Compound  Symmetry  Functional  Volume in a learned potential, at its own relaxed structure [Å³ per atom]  Formation energy in a learned potential, at its own relaxed structures [eV per atom]  Energy above rivals in a learned potential, at its own relaxed structures [meV per atom]
BiNbSb  C2/m, monoclinic  the learned potential PET-MAD, at its own relaxed structure and not DFT's  24.30  -0.118  107